{"formula": "V₂TlSbO₈", "sg": "Pnma", "xc": "DFT (r2SCAN)", "nearest neighbours (V–O) [Å]": 1.60, "nearest neighbours (Sb–O) [Å]": 1.96, "nearest neighbours (Tl–O) [Å]": 2.68}
{"formula": "Cd2PdCl6", "sg": "C2/c", "xc": "r²SCAN+rVV10", "nearest neighbours (Pd–Cl) [Å]": 2.30, "nearest neighbours (Cd–Cl) [Å]": 2.46}